CoSnO3 (space group P63mc) was studied in r2SCAN+U, where its unit-cell volume (Z = 2) equals 117.2 Å³.

Bi<sub>2</sub>Rh<sub>3</sub>Te<sub>2</sub> (space group C2/m, no. 12) was studied in r2SCAN+rVV10, where its volume of the conventional unit cell (28 atoms) equals 652.4 Å³.

Within r2SCAN+SOC, InSiTi (space group Cmcm, no. 63) is found to have a unit cell volume (Z = 4) of 209.1 Å³ and a volume per atom of 17.42 Å³.

NaMnO<sub>2</sub> (sodium manganese dioxide) (space group R-3, no. 148) was studied in r2SCAN+U, where its unit cell volume (hexagonal axes, 72 atoms) equals 781.9 Å³.

Within PBE+D3(BJ), As<sub>2</sub>GaIn (space group P3m1, no. 156) is found to have a cell volume of 103.0 Å³ and a number of formula units Z of 1.

HgZn2Se3 (space group Cc) was studied in PET-OMat-S (machine-learned potential), where its cell volume (24 atoms) equals 618.7 Å³.

Within PBEsol, Co<sub>8</sub>GeSi<sub>7</sub> (space group Cm, no. 8) is found to have a cell volume V of 366.9 Å³, a number of formula units Z of 2 and a volume per atom of 11.47 Å³.

As<sub>2</sub>N<sub>2</sub>Nb<sub>3</sub>Ta (space group Cm, no. 8) was studied in PET-OMat-S (machine-learned potential), where its unit-cell volume equals 229.4 Å³, its number of formula units Z equals 2 and its volume per atom equals 14.34 Å³.

MgO<sub>2</sub>Pd (space group R-3m, no. 166) was studied in SevenNet-0 (machine-learned potential), where its volume of the unit cell (hexagonal axes, 12 atoms) equals 130.8 Å³.

Hf2SnC MAX phase (space group P63/mmc) was studied in revPBE+D3, where its unit cell volume equals 135.3 Å³ and its number of formula units Z equals 2.

Within r²SCAN, Ba3Ir2Sn4 (space group C2/m) is found to have a unit cell volume of 543.2 Å³ and a number of formula units Z of 2.

CNNbZr (space group P4/mmm, no. 123) was studied in MACE-MPA-0 (machine-learned potential), where its volume of the unit cell (4 atoms) equals 47.05 Å³ and its volume per atom equals 11.76 Å³.

Within r2SCAN+D4, OSW (space group R3m, no. 160) is found to have a conventional cell volume (hexagonal axes) of 130.0 Å³ and a number of formula units Z of 3.

rock-salt scandium arsenide (space group Fm-3m, no. 225) was studied in r²SCAN, where its unit cell volume equals 164.1 Å³ and its number of formula units Z equals 4.

Within PBEsol+D3(BJ), defect chalcopyrite CdAl2Te4 (space group I-4) is found to have a volume of the unit cell of 419.6 Å³ and a number of formula units Z of 2.

MoTi<sub>4</sub> (space group R-3m, no. 166) was studied in r²SCAN, where its volume of the unit cell (hexagonal axes, Z = 3) equals 250.0 Å³.